Calculated properties

formula & symmetry & case & theory & remark & result \\
\hline
Sc2HfPd3Ge3 & Amm2, #38 & - & r²SCAN & - & shear elastic modulus 55.4 GPa; elastic modulus 147 GPa; ν 0.33; crystal density 8.73 g/cm^3; bulk modulus of elasticity 141 GPa; universal elastic anisotropy index 0.57 \\
ScRu4ZnGa2 & P4/mmm, #123 & - & r²SCAN & - & volume magnetization μ_0M 0.20 T; spin polarisation at the Fermi level -40 % \\
La2Rh3As & R-3m, #166 & - & r²SCAN & - & volume 18.9 Å³/atom \\
P6/mmm NbB2(0001)/P4/nmm SnO(001) & - & - & r2SCAN+rVV10 with HSE06 band edges & this method failed a lab check: a barrier's change between two metals on one substrate & electron barrier height 0.06 eV; hole barrier height 0.18 eV \\
Cs2ZrAs2 & Ibam, #72 & - & r2SCAN+rVV10 & - & Cs 5p electron count per atom (filled states) 6.0; occupied Cs 5p band center relative to the valence band maximum -9.45 eV; Zr 4d electron count per atom (filled states) 2.8; As 4s electron count per atom (filled states) 1.7; occupied As 4s band center relative to the valence band maximum -9.76 eV; As 4p electron count per atom (filled states) 4.2 \\
Ca2DyUO6 & R3, #146 & - & r2SCAN+U & - & shortest U–O bond length 2.16 angstrom; shortest Dy–O bond length 2.23 angstrom; shortest Ca–O bond length 2.32 angstrom \\
Bi2Se3 & P21/m, #11 & - & r2SCAN with spin–orbit coupling & - & spin-orbit-induced spin splitting in the valence band 0.00 meV; coefficient α of the SOC-induced valence-band spin splitting 0.00 eV Å; conduction band spin-splitting energy 0.00 meV; CB spin-splitting coefficient α 0.00 eV Å \\
Fm-3m NiSi2(111)/P41212 TeO2(110) interface & - & - & r2SCAN+rVV10 & - & shortest interfacial contact distance 1.65 angstrom; interfacial dipole 0.98 eV \\
Zr2AgZn2 & P4/mbm & - & r²SCAN & - & closest Zn–Zn contact distance 2.50 angstrom; shortest Ag–Zn bond length 2.65 angstrom; shortest Zr–Zn bond length 2.77 angstrom \\
Ba2Mg(BO3)2 & R-3m & (0001) surface, ending in Ba over BO3 & r²SCAN & - & vertical relaxation of surface barium (negative towards the centre of the slab) -0.17 angstrom \\
Ti5ZnBi3 & P63/mcm & - & r²SCAN & - & plasma frequency 2.20 eV; root mean square (RMS) electron velocity on the Fermi surface 2.70 ×10⁵ m/s; resistivity–mean free path product (ρλ) 28.7 ×10⁻¹⁶ Ω m²; min. plasma freq. 2.12 eV; maximum plasma energy ħω_p 2.24 eV; product of resistivity and electron mean free path along the most favourable axis 28.0 ×10⁻¹⁶ Ω m² \\
Ba3Mg3Zn2 & Cmcm, #63 & - & r²SCAN & - & closest Zn–Zn contact distance 2.46 angstrom; shortest Mg–Zn bond length 2.82 angstrom; shortest Ba–Zn bond length 3.51 angstrom; shortest Ba–Mg bond length 3.57 angstrom \\
Pt3Au5 & Cmmm, #65 & - & r²SCAN & - & incompressibility 193 GPa \\
Ru3Al2Si3 & P-1, #2 & P at the Si position, 2i, frac. coords. 0.46 0.58 0.65, growth conditions minimizing the defect's E_form & r2SCAN with HSE06 band edges & further charges may be stable & defect formation energy ΔH_D,q (q = +1, E_F = E_V) 0.74 eV; defect formation energy ΔH_D,q (q = 0, E_F = E_V) 1.33 eV \\
breyite (CaSiO3) & P-1 & self-trapped hole & r²SCAN & - & self-trapping energy 0.97 eV; height of the level above the top of the valence band 2.35 eV; lattice distortion energy 1.38 eV \\
Al4C3 & P63mc, #186 & - & HSE & - & phonon thermal conductivity in the direction of highest conductivity at room temperature from HSE06 Boltzmann transport calculations 23.26 W/(m·K) \\
Nb3S2 & I4/mmm, #139 & - & r²SCAN & - & Eliashberg coupling constant λ 0.51; proportion of the total e-ph coupling strength λ carried by the three lowest-lying branches 33 %; SC transition temperature (Tc) 1.6 K; superconducting Tc from anisotropic theory 2.4 K; T_c^McMillan 1.8 K; superconducting transition temperature from the Allen–Dynes formula 1.8 K \\
AgZrNSe & Pmn21 & - & r²SCAN & - & ΔE_f -1.18 eV atom⁻¹ \\
monoclinic HfO2 & P21/c & Mg on Hf's site next to Si on Hf's site & r²SCAN & some electrons of Mg_Hf–Si_Hf(-4) may be the host's own; Mg_Hf–Si_Hf(-4) may not be converged; some electrons of Si_Hf(-2) may be the host's own & binding energy of the complex for (Mg_Hf–Si_Hf)′′′′ from Mg_Hf′′ + Si_Hf′′ (positive = bound) -0.30 eV \\
Ga2SbP & P-4m2 & at 300 K & r2SCAN+rVV10 & - & percentage ratio of third-order to harmonic forces under classical thermal sampling 17; 4ph percentage of the scattering rate of heat-carrying modes 13; percent of lattice heat conduction due to interband phonon tunneling 0.00 \\
F-43m TiPtSn(110)/Pna21 BiInO3(010) interface & - & - & r2SCAN+rVV10 & - & interface separation energy 2.33 J/m^2; shortest interfacial contact distance 1.79 angstrom; interfacial dipole -0.05 eV \\
Y2AuCuSi2 (11-20) & P-6m2, #187 & film 4.2 angstroms in thickness & HSE & doubtful: this k-mesh is coarse for a metal & surface ionization energy 4.15 eV \\
Ca2MnI6 & R-3, #148 & - & PBEsol+U+SOC & - & magnetic moment per atom 0.56 μB per atom \\
CoFeGe2O6 & C2/c & at 600 K & r2SCAN+U & - & intragranular κ_lat along the a axis (grain size 100 nm) 2.9 W/(m·K); lattice thermal conductivity along the b axis within a single 100 nm grain 2.6 W/(m·K); κ_L along c in a single 100 nm grain 4.0 W/(m·K) \\
NiScF5 & C2/c, #15 & - & r2SCAN+U & - & Pugh's ductility index (B/G) 2.47; v_l 6.74 km s⁻¹; shear sound velocity 3.46 km s⁻¹; average elastic wave velocity v_m 3.87 km s⁻¹; θ_D 493 K; lower limit of lattice thermal conductivity 1.4 W/(m·K) \\
Y2SnAs & Cmcm, #63 & - & r2SCAN+rVV10 & - & imaginary part of the interband dielectric function at 3 eV 14; imaginary part of the interband dielectric function at 5 eV 8.7 \\
PtS2 & R-3m, #166 & negative charge carriers (e⁻) & HSE06 with spin–orbit coupling & - & thermoelectric power (TEP) at room temperature with doping of 1e+18 per cubic centimetre -587 uV/K; thermoelectric power (TEP) at room temperature with doping of 1e+19 per cubic centimetre -390 uV/K; thermoelectric power (TEP) at room temperature with doping of 1e+20 per cubic centimetre -205 uV/K; thermoelectric power (TEP) at room temperature with doping of 1e+21 per cubic centimetre -75 uV/K \\
Sc2AlSnC & P4/mmm, #123 & - & r²SCAN & - & wavelength of the dip in reflectivity 460 nm; reflectance R(λ_dip) 46 % \\
Mn3Si & Fm-3m & - & DFT-LDA & in its own antiferromagnetic order & magnetic moment per atom 0.00 μB per atom \\
KMnP4O12 & C2/m, #12 & - & r2SCAN+U & elastically unstable & elastic constant C46 -8.3 GPa \\
LiH2C5O4 & P-1, #2 & calculated at 300 K & r²SCAN & - & 50% thermal conductivity accumulation frequency at 100 nm grain size 56 1/cm \\
PdIn3Sn & C2/m, #12 & - & r²SCAN & - & maximum ρλ over the transport axes 16.5 ×10⁻¹⁶ Ω m² \\